Simulation summary

When Ca2CdSO6 [R-3] is calculated with LDA, the unit-cell volume (hexagonal axes) is 320.8 Å³, the number of atoms in the cell is 30 and the volume per atom is 10.69 Å³.